Computed values

| compound | symmetry | method | result |
|---|---|---|---|
| Y3CI3 | P2_1/m | r2SCAN+rVV10 | volume of the unit cell (14 atoms) 392.7 Å³ |
| ordered Cs0.75K0.25VN2 | P-4m2 | DFT-PBEsol | unit-cell volume (16 atoms) 281.4 Å³ |
| Y2Ag3SbSe6 | C2/m | DFT-r2SCAN | unit cell volume 577.0 Å³; number of atoms in the cell 24 |
| AuCu3-type ThSn3 | Pm-3m | DFT-PBE | cell volume (Z = 1) 108.0 Å³ |
| PdPt5Cu2 | I4/mmm | EAM (force field) | cell volume V (16 atoms) 222.2 Å³ |
| Ti4Sb | Imma | DFT-r2SCAN | conventional cell volume (20 atoms) 349.4 Å³ |
| LaCo9P4 | I4/mcm | DFT-PBE | cell volume (Z = 4) 676.5 Å³ |
| Sr3B2O6 | R-3c | DFT-PBEsol | volume of the unit cell (hexagonal axes, 66 atoms) 877.8 Å³; volume per atom 13.30 Å³ |